DFT results

r²SCAN+rVV10 predicts that C12H11HgI2N9O (P-1) has a unit-cell volume of 896.4 Å³ and a number of atoms in the cell of 72.
r²SCAN gives cubic cesium lead tribromide (Pm-3m) a volume of the unit cell of 210.0 Å³ and a number of formula units Z of 1.
r²SCAN gives ErNiGeSi2 (Cmmm) a unit cell volume of 328.4 Å³, a number of formula units Z of 4 and a volume per atom of 16.42 Å³.
r²SCAN gives Nb2Ti3N5 (I4/mmm) a cell volume of 201.1 Å³ and a number of atoms in the cell of 20.
r²SCAN gives CaGe2 (calcium digermanide) (I4_1/amd) a conventional cell volume of 275.2 Å³, a number of atoms in the cell of 12 and a volume per atom of 22.93 Å³.
optB88-vdW gives NbPd6Sn (P4/mmm) a conventional cell volume (Z = 1) of 128.4 Å³.
MACE-MPA-0+D3(BJ) (machine-learned potential) predicts that In2Ga3P5 (Imm2) has a conventional cell volume (20 atoms) of 449.1 Å³.
GGA-PBEsol gives AlGaS2Te (Imm2) a unit cell volume of 499.6 Å³ and a number of formula units Z of 4.